| Compound | Space group | Method | Result |
|---|---|---|---|
| Br4 Eu1 Fr2 | I4/mmm | r2SCAN+rVV10 | magnetisation 0.26 T |
| As3 Mn3 Ni2 Rh1 | Amm2 | r2SCAN meta-GGA | states at the Fermi level 0.38 per eV per atom |